Computed values

Within r2SCAN+rVV10, orthorhombic K2Cu2Te5 (space group Cmcm, no. 63) is found to have an elastic shear modulus of 17 GPa and an E-modulus of 42 GPa. Within r2SCAN+rVV10, trigonal NbV2Se2 (space group P-3, no. 147) is found to have an elastic shear modulus of 34 GPa and an E-modulus of 87 GPa. rhombohedral PdAl was studied in r2SCAN, where its elastic shear modulus equals 72 GPa and its E-modulus equals 188 GPa. Within r2SCAN, tetragonal IrGe2 (space group I4/mcm, no. 140) is found to have an elastic shear modulus of 57.3 GPa, an E-modulus of 155 GPa, a Poisson's ratio of 0.35, a D_calc of 11.8 g/cm^3, a bulk modulus under hydrostatic loading of 173 GPa and an A^U of 3.5. Within r2SCAN+rVV10, monoclinic La8Sn3Sb3 (space group C2, no. 5) is found to have an elastic shear modulus of 28.2 GPa, an E-modulus of 71.8 GPa, a Poisson's ratio of 0.27, a D_calc of 6.59 g/cm^3, a bulk modulus under hydrostatic loading of 52.7 GPa and an A^U of 0.21. tetragonal AIS was studied in r2SCAN+rVV10, where its elastic shear modulus equals 13 GPa and its E-modulus equals 38 GPa. Within r2SCAN+U+rVV10, monoclinic manganese(IV) fluoride (space group P2_1/c, no. 14) is found to have an elastic shear modulus of 21.1 GPa, an E-modulus of 50.7 GPa, a Poisson's ratio of 0.20, a D_calc of 3.72 g/cm^3, a bulk modulus under hydrostatic loading of 25.4 GPa and an A^U of 1.1. Within r2SCAN, monoclinic lanthanum orthotantalate is found to have an elastic shear modulus of 59.9 GPa, an E-modulus of 157 GPa, a Poisson's ratio of 0.31, a D_calc of 7.78 g/cm^3, a bulk modulus under hydrostatic loading of 135 GPa and an A^U of 1.3. Within r2SCAN+rVV10, orthorhombic Rb2Te2 (space group Pbam, no. 55) is found to have an elastic shear modulus of 10.9 GPa, an E-modulus of 27.0 GPa, a Poisson's ratio of 0.24, a D_calc of 4.58 g/cm^3, a bulk modulus under hydrostatic loading of 17.0 GPa and an A^U of 0.11. Within r2SCAN, monoclinic Y2Si4CN6 (space group P2_1/c, no. 14) is found to have an elastic shear modulus of 109 GPa, an E-modulus of 273 GPa, a Poisson's ratio of 0.25, a D_calc of 4.23 g/cm^3, a bulk modulus under hydrostatic loading of 175 GPa and an A^U of 0.22. When Y2Si4CN6 (P21/c) is measured, the density is 4.23 g/cm³ (X-ray density). monoclinic La8CoRuPt2 (space group P2/m, no. 10) was studied in r2SCAN, where its elastic shear modulus equals 8.0 GPa, its E-modulus equals 21.6 GPa, its Poisson's ratio equals 0.34, its D_calc equals 7.05 g/cm^3, its bulk modulus under hydrostatic loading equals 9.5 GPa and its A^U equals 18. monoclinic Sc6GeSi2Se3 (space group C2/m, no. 12) was studied in r2SCAN, where its elastic shear modulus equals 49.4 GPa, its E-modulus equals 123 GPa, its Poisson's ratio equals 0.24, its D_calc equals 4.24 g/cm^3, its bulk modulus under hydrostatic loading equals 79.9 GPa and its A^U equals 0.56. Ti2TaNb8 (space group C2/m) was studied in r2SCAN, where its elastic shear modulus equals 23.1 GPa, its E-modulus equals 66.0 GPa, its Poisson's ratio equals 0.43, its D_calc equals 8.63 g/cm^3, its bulk modulus under hydrostatic loading equals 161 GPa and its A^U equals 4.6. Within r2SCAN, SrPdZn3 (space group Cmcm) is found to have an elastic shear modulus of 17.0 GPa, an E-modulus of 46.7 GPa, a Poisson's ratio of 0.38, a D_calc of 6.47 g/cm^3, a bulk modulus under hydrostatic loading of 62.1 GPa and an A^U of 2.0. Within r2SCAN+rVV10, triclinic C24H20N2O10Pb2 (space group P-1, no. 2) is found to have an elastic shear modulus of 7.1 GPa, an E-modulus of 18.8 GPa, a Poisson's ratio of 0.32, a D_calc of 2.63 g/cm^3, a bulk modulus under hydrostatic loading of 16.4 GPa and an A^U of 3.5. tetragonal ordered Mg0.6Hg0.4Se (space group I-4m2, no. 119) was studied in r2SCAN, where its elastic shear modulus equals 16 GPa and its E-modulus equals 43 GPa. Within r2SCAN, HfFe6P4 (space group P-6m2) is found to have an elastic shear modulus of 116 GPa, an E-modulus of 280 GPa, a Poisson's ratio of 0.20, a D_calc of 8.15 g/cm^3, a bulk modulus under hydrostatic loading of 158 GPa and an A^U of 0.01. Within r2SCAN+rVV10, tetragonal Cs2ZnO2 (space group I4/mmm, no. 139) is found to have an elastic shear modulus of 9 GPa and an E-modulus of 25 GPa. Within r2SCAN, orthorhombic Ta3Ru5 (space group Cmmm, no. 65) is found to have an elastic shear modulus of 119 GPa, an E-modulus of 314 GPa, a Poisson's ratio of 0.31, a D_calc of 14.3 g/cm^3, a bulk modulus under hydrostatic loading of 281 GPa and an A^U of 0.44. orthorhombic WCrB2 (space group Amm2, no. 38) was studied in r2SCAN, where its elastic shear modulus equals 208 GPa, its E-modulus equals 504 GPa, its Poisson's ratio equals 0.21, its D_calc equals 11.2 g/cm^3, its bulk modulus under hydrostatic loading equals 293 GPa and its A^U equals 0.10. Within PBEsol, tetragonal MgCoN (space group P4_2/mmc, no. 131) is found to have an elastic shear modulus of 65 GPa and an E-modulus of 166 GPa. Within r2SCAN+rVV10, triclinic ordered Cr2Se0.5S2.5 (space group P1, no. 1) is found to have an elastic shear modulus of 56 GPa and an E-modulus of 134 GPa. KNaSb2Se4 (space group P2/c) was studied in r2SCAN+rVV10, where its elastic shear modulus equals 11 GPa and its E-modulus equals 27 GPa. Sc2ZrNbO (space group P4/mmm) was studied in r2SCAN, where its elastic shear modulus equals 66.6 GPa, its E-modulus equals 170 GPa, its Poisson's ratio equals 0.27, its D_calc equals 5.52 g/cm^3, its bulk modulus under hydrostatic loading equals 125 GPa and its A^U equals 0.41. Within r2SCAN, cubic PtGaAl (space group F-43m, no. 216) is found to have an elastic shear modulus of 33 GPa and an E-modulus of 93 GPa. tetragonal AlTi4N5 (space group I4/mmm, no. 139) was studied in r2SCAN, where its elastic shear modulus equals 193 GPa and its E-modulus equals 474 GPa. rhombohedral NiPt2Zn4 (space group R-3m, no. 166) was studied in r2SCAN, where its elastic shear modulus equals 24.6 GPa, its E-modulus equals 69.8 GPa, its Poisson's ratio equals 0.42, its D_calc equals 11.5 g/cm^3, its bulk modulus under hydrostatic loading equals 148 GPa and its A^U equals 1.8. Within r2SCAN+U, Li24PbMn3Cl32 (space group I4/mmm) is found to have an elastic shear modulus of 19 GPa and an E-modulus of 46 GPa. Within r2SCAN, rhombohedral LaPd4In2Al (space group R-3m, no. 166) is found to have an elastic shear modulus of 30.4 GPa, an E-modulus of 82.9 GPa, a Poisson's ratio of 0.36, a D_calc of 8.80 g/cm^3, a bulk modulus under hydrostatic loading of 99.4 GPa and an A^U of 0.14. rhombohedral ordered Ta1.5Nb1.5Sn (space group R32, no. 155) was studied in r2SCAN, where its elastic shear modulus equals 21 GPa and its E-modulus equals 60 GPa. monoclinic MnNbVSe4 (space group Cm, no. 8) was studied in r2SCAN, where its elastic shear modulus equals 37.3 GPa, its E-modulus equals 92.8 GPa, its Poisson's ratio equals 0.24, its D_calc equals 5.98 g/cm^3, its bulk modulus under hydrostatic loading equals 60.6 GPa and its A^U equals 0.29. Fe4AlSn (space group F-43m) was studied in r2SCAN, where its elastic shear modulus equals 67 GPa and its E-modulus equals 171 GPa.